Ag2SiS3 [P21/c] / DFT-HSE06 / net moment 0.00 μB/formula unit
monoclinic LiAsP2O7 [C2] / DFT-r2SCAN / net moment 0.00 μB/formula unit